r²SCAN gives Sr<sub>2</sub>MgIn<sub>2</sub>N<sub>4</sub> [P4/mmm, No. 123] a ρ of 4.16 g/cm3, an energy above the convex hull of competing phases of 326 meV per atom, a cohesive energy of 3.55 eV atom⁻¹ and a density of states at the Fermi level of 0.44 per eV per atom.
r²SCAN gives NbPt<sub>6</sub>Zn [Cmmm, No. 65] a ρ of 18.10 g/cm3, an average nearest-neighbor distance ⟨d<sub>NN</sub>⟩ of 2.750 Å, an a of 5.578 Å, a lattice parameter b of 16.67 Å and a cell parameter along the c axis of 7.866 Å.
HSE predicts that CsZnTlH<sub>4</sub> [I4mm, No. 107] has a ρ of 5.458 g/cm3, an average nearest-neighbor distance ⟨d<sub>NN</sub>⟩ of 2.103 Å, an a of 4.159 Å, a cell parameter along the c axis of 14.30 Å and an average distance from the H site to the atoms in its nearest-neighbour shell of 1.942 Å.
r²SCAN predicts that Ga<sub>4</sub>N<sub>3</sub>As [P3m1, No. 156] has a ρ of 5.963 g/cm3, an average nearest-neighbor distance ⟨d<sub>NN</sub>⟩ of 2.006 Å, an a of 3.363 Å, a cell parameter along the c axis of 11.26 Å and a ⟨d<sub>NN</sub>⟩ (N site, 4-fold coordination) of 2.006 Å.
r²SCAN predicts that Rh<sub>3</sub>Zn<sub>2</sub>P [P4<sub>1</sub>32, No. 213] has a ρ of 9.17 g/cm3, an energy above the convex hull of competing phases of 125 meV per atom, a cohesive energy of 4.27 eV atom⁻¹ and a density of states at the Fermi level of 0.19 per eV per atom.
r2SCAN+D3(BJ) gives ordered WS<sub>1.2</sub>Se<sub>0.8</sub> [Cm, No. 8] a ρ of 8.287 g/cm3, an average nearest-neighbor distance ⟨d<sub>NN</sub>⟩ of 2.433 Å, an a of 12.89 Å, a lattice parameter b of 3.221 Å, a cell parameter along the c axis of 14.46 Å and a cell angle beta (conventional cell) of 107.6 °.
GGA-PBEsol gives HfTaN [P3m1, No. 156] a ρ of 14.71 g/cm3, an energy above the convex hull of competing phases of 73 meV per atom and a density of states at the Fermi level of 0.21 per eV per atom.
r²SCAN predicts that Hf<sub>2</sub>AlN MAX phase has a ρ of 10.57 g/cm3, an energy above the convex hull of competing phases of 34 meV per atom, a cohesive energy of 6.45 eV atom⁻¹ and a density of states at the Fermi level of 0.32 per eV per atom.
r²SCAN predicts that GeRuSiO<sub>6</sub> [P-42<sub>1</sub>m, No. 113] has a ρ of 5.95 g/cm3, an energy above the convex hull of competing phases of 75 meV per atom, a cohesive energy of 5.48 eV atom⁻¹ and a density of states at the Fermi level of 0.12 per eV per atom.
r2SCAN+rVV10 predicts that amorphous zinc aluminum indium oxide (Zn<sub>0.53</sub>Al<sub>0.24</sub>In<sub>0.23</sub>O<sub>1.235</sub>) (remark: a learned potential made the glass) has a mass density of 5.30 g/cm3.
r²SCAN predicts that CsLuHf<sub>2</sub>O<sub>6</sub> [R-3, No. 148] has a ρ of 6.32 g/cm3, an energy above the convex hull of competing phases of 69 meV per atom and a cohesive energy of 6.90 eV atom⁻¹.
r²SCAN predicts that B<sub>2</sub>NSb [I-42d, No. 122] has a ρ of 5.916 g/cm3, an average nearest-neighbor distance ⟨d<sub>NN</sub>⟩ of 1.833 Å, an a of 4.528 Å, a cell parameter along the c axis of 8.617 Å and a ⟨d<sub>NN</sub>⟩ (Sb site, 4-fold coordination) of 2.236 Å.